When rhombohedral AsBiCdO6Sr in R3, No. 146 is calculated with PET-MAD-S 1.6 (machine-learned potential), the unit cell volume (hexagonal axes, 30 atoms) is 394.2 Å³.
We ran rVV10 on monoclinic SeSnTe in P21/m, No. 11 and found that its unit cell volume is 190.4 Å³, its number of formula units Z is 2 and its volume per atom is 31.73 Å³.
We ran PBEsol on orthorhombic Ge6Ta2V in C222, No. 21 and found that its unit cell volume (18 atoms) is 276.0 Å³.
We ran SevenNet-l3i5 (machine-learned potential) on tetragonal LiO6RbTa2 in P4/mmm, No. 123 and found that its unit cell volume is 129.6 Å³ and its number of atoms in the cell is 10.
We ran r2SCAN+rVV10 on triclinic C3H4OSe in P-1, No. 2 and found that its unit cell volume is 214.2 Å³ and its number of atoms in the cell is 18.
When tetragonal ordered Ga0.6Al0.4P in I-4m2, No. 119 is calculated with PBEsol, the unit cell volume is 404.9 Å³ and the number of atoms in the cell is 20.
We ran PBE on hexagonal BaBe2Rh3 in P6/mmm, No. 191 and found that its unit cell volume (Z = 1) is 93.54 Å³ and its volume per atom is 15.59 Å³.
When triclinic CuHf2O5 in P-1, No. 2 is calculated with r2SCAN, the unit cell volume (Z = 10) is 895.2 Å³.